Calculated properties

At the DFT (PBEsol) level, AlB2-type HfB₂ (P6/mmm, No. 191) shows a cell volume V of 29.20 Å³, a number of atoms in the cell of 3 and a volume per atom of 9.733 Å³. According to PET-MAD-S 1.6 (machine-learned potential), InSb (Cmcm, No. 63) has a unit-cell volume of 687.7 Å³ and a number of formula units Z of 12. At the DFT (r2SCAN) level, KAuIn₃Pb (Cmcm, No. 63) shows a conventional cell volume (Z = 4) of 648.7 Å³. At the MS-PBEl level, HgBr₃ (C2, No. 5) (remark: doubtful: it relaxed to a cell whose proportions differ from the given one's by over 8%) shows a volume of the unit cell of 761.4 Å³ and a number of atoms in the cell of 16.